DFT results

V5W7 (C2/m) / r²SCAN / permittivity at 633 nm (ε1): -0.80 / permittivity at 633 nm (ε2): 25
Rh$_{4}$Co$_{4}$Hg$_{4}$Al$_{3}$Ga (P$\bar{4}$3m, cubic) / PBEsol / lattice constant a: 6.105 Å / density: 11.68 g/cm³ / mean distance to the nearest neighbour: 2.640 Å / shortest distance from Rh to its first shell of neighbours: 2.642 Å / longest distance from Rh to its first shell of neighbours: 2.645 Å
AlGeSb (P$\bar{3}$m1, trigonal) / RPBE (remark: −0.14 eV on another face) / adsorption energy of CO by RPBE: -0.50 eV
tritin octafluoride (Sn$_{3}$F$_{8}$) (P2$_{1}$/c, monoclinic), substitutional S impurity at the F site, site 4e, (x, y, z) = (0.31, 0.04, 0.14), μ limit with the lowest defect E$_{form}$ / r2SCAN+rVV10 with HSE06 band edges / formation energy with Fermi level in mid gap: 0.93 eV